r2SCAN meta-GGA gives monoclinic La$_{3}$NiGe$_{3}$ (space group C2/m, monoclinic) a Ni-site V$_{zz}$ of -1.15 ×10²¹ V/m², a nickel electric field gradient (EFG) asymmetry parameter of 0.90, a size of the Ni NMR quadrupolar coupling C$_{Q}$ of 4.52 MHz and a Ni NQR frequency ν$_{NQR}$ (highest line) of 2.55 MHz.
r2SCAN meta-GGA gives Cu2PdAsSe4 (space group I-4) an As-site V$_{zz}$ of 1.53 ×10²¹ V/m², an arsenic electric field gradient (EFG) asymmetry parameter of 0.00, a size of the As NMR quadrupolar coupling C$_{Q}$ of 11.5 MHz, an As NQR frequency ν$_{NQR}$ (highest line) of 5.74 MHz, a Se-site V$_{zz}$ of 33.0 ×10²¹ V/m² and a selenium electric field gradient (EFG) asymmetry parameter of 0.11.
r2SCAN meta-GGA predicts that HfZrAu6 (space group C2/m) has a Hf-site V$_{zz}$ of 8.14 ×10²¹ V/m², a size of the Hf NMR quadrupolar coupling C$_{Q}$ of 663 MHz, a Hf NQR frequency ν$_{NQR}$ (highest line) of 142 MHz, a Zr-site V$_{zz}$ of 4.04 ×10²¹ V/m² and a zirconium electric field gradient (EFG) asymmetry parameter of 0.18.
r2SCAN meta-GGA gives cubic LaRh$_{4}$In (space group F$\bar{4}$3m, cubic) a La-site V$_{zz}$ of 0.00 ×10²¹ V/m², a Rh-site V$_{zz}$ of -1.10 ×10²¹ V/m², a rhodium electric field gradient (EFG) asymmetry parameter of 0.00 and an In-site V$_{zz}$ of 0.00 ×10²¹ V/m².
r2SCAN meta-GGA gives monoclinic Fe$_{6}$BP (space group C2, monoclinic) a B-site V$_{zz}$ of 0.45 ×10²¹ V/m², a boron electric field gradient (EFG) asymmetry parameter of 0.41, a size of the B NMR quadrupolar coupling C$_{Q}$ of 0.437 MHz, a B NQR frequency ν$_{NQR}$ (highest line) of 0.225 MHz, a P-site V$_{zz}$ of 1.77 ×10²¹ V/m² and a phosphorus electric field gradient (EFG) asymmetry parameter of 0.67.
r²SCAN+rVV10 predicts that triclinic C$_{16}$H$_{12}$Cl$_{2}$N$_{4}$Zn (space group P$\bar{1}$, triclinic) has a Zn-site V$_{zz}$ of 2.90 ×10²¹ V/m², a zinc electric field gradient (EFG) asymmetry parameter of 0.50, a size of the Zn NMR quadrupolar coupling C$_{Q}$ of 8.55 MHz and a Zn NQR frequency ν$_{NQR}$ (highest line) of 2.46 MHz.
r²SCAN+rVV10 gives tetragonal K$_{2}$Ca$_{2}$AsP (space group P4mm, tetragonal) a Ca-site V$_{zz}$ of 2.09 ×10²¹ V/m², a calcium electric field gradient (EFG) asymmetry parameter of 0.39, a size of the Ca NMR quadrupolar coupling C$_{Q}$ of 2.06 MHz, a Ca NQR frequency ν$_{NQR}$ (highest line) of 0.435 MHz, an As-site V$_{zz}$ of 3.49 ×10²¹ V/m² and an arsenic electric field gradient (EFG) asymmetry parameter of 0.00.
r²SCAN+rVV10 predicts that C15H15BrO3 (space group P21) has a Br-site V$_{zz}$ of 74.7 ×10²¹ V/m², a bromine electric field gradient (EFG) asymmetry parameter of 0.13, a size of the Br NMR quadrupolar coupling C$_{Q}$ of 558 MHz and a Br NQR frequency ν$_{NQR}$ (highest line) of 280 MHz.